Calculations on NaZnBi6 (R3m) with r²SCAN yield a unit cell volume (hexagonal axes, 48 atoms) of 1603 Å³ and a volume per atom of 33.39 Å³.
Calculations on Cu2BeSnTe4 (I-4) with HSE06+D3 yield a unit cell volume of 411.7 Å³ and a number of atoms in the cell of 16.
Calculations on InAl₃ (C2/m) with PET-MAD-S 1.6 (machine-learned potential) yield a unit cell volume of 146.7 Å³ and a number of formula units Z of 2.
Calculations on zinc metasilicate (Amm2) with MACE-MPA-0+D3(BJ) (machine-learned potential) yield a unit cell volume (10 atoms) of 132.2 Å³.
With r²SCAN, we obtain for sodium beryllium fluoroborate (C2) a unit cell volume (72 atoms) of 753.8 Å³.
With GAM, we obtain for AgCrSnSe₄ (Imma) a unit cell volume of 736.7 Å³ and a number of formula units Z of 4.
With r²SCAN, we obtain for KPaO₂Se (P4mm) a unit cell volume of 106.3 Å³, a number of atoms in the cell of 5 and a volume per atom of 21.27 Å³.
With PBEsol, we obtain for Ta3In2S6 (R32) a unit cell volume (hexagonal axes) of 678.2 Å³ and a number of formula units Z of 3.
With OFR2, we obtain for aluminium arsenate (F4̄3m) a unit cell volume of 484.7 Å³ and a number of formula units Z of 4.
With r²SCAN, we obtain for Y2AgV9S18 (C2/m) a unit cell volume (60 atoms) of 1176 Å³.
With r²SCAN, we obtain for TaV₂Si₆ (C222) a unit cell volume (Z = 2) of 237.7 Å³.
With PBE, we obtain for MnZnF4 (I41/a) (remark: not the ground state) a unit cell volume of 292.9 Å³ and a number of formula units Z of 4.
With optB86b-vdW, we obtain for CsCl-type AgLi a unit cell volume of 30.91 Å³ and a number of formula units Z of 1.
With r²SCAN, we obtain for LaGaSi (I4₁md) a unit cell volume of 269.2 Å³, a number of atoms in the cell of 12 and a volume per atom of 22.43 Å³.
With SevenNet-l3i5 (machine-learned potential), we obtain for CoNi₃GeSi₃ (R3) a unit cell volume (hexagonal axes) of 282.3 Å³ and a number of atoms in the cell of 24.
Calculations on CaCuSn (P4/nmm) with LDA yield a unit cell volume of 130.7 Å³ and a number of formula units Z of 2.
With HISS, we obtain for AgAuCuVTe₄ (P222) a unit cell volume of 244.5 Å³ and a number of formula units Z of 1.
Calculations on Ir₃Al₅ (P2/m) with vdW-DF2 yield a unit cell volume of 141.7 Å³ and a number of atoms in the cell of 8.
Calculations on In₂PSb (P3m1) with PET-OMat-S (machine-learned potential) yield a unit cell volume of 125.5 Å³, a number of formula units Z of 1 and a volume per atom of 31.39 Å³.
With r²SCAN, we obtain for MnZr₂S₄ (Fd3̄m) a unit cell volume of 1183 Å³ and a number of atoms in the cell of 56.
Calculations on Cd2Hg3Se2S3 (Cm) with mBEEF yield a unit cell volume of 547.5 Å³ and a number of formula units Z of 2.
Calculations on TaNi₂Be (Fm3̄m) with PBE yield a unit cell volume (16 atoms) of 195.2 Å³.
With GFN1-xTB (tight binding), we obtain for zincblende cuprous bromide a unit cell volume (Z = 4) of 196.0 Å³.
Calculations on HfTa₂ (P6̄m2) with SCAN yield a unit cell volume (Z = 1) of 56.48 Å³ and a volume per atom of 18.83 Å³.